Simulation summary

## Ni2In-type MnFeGe (P63/mmc)
r²SCAN results
ε_1 at 633 nm: -0.45
imaginary part of the relative permittivity at 633 nm: 18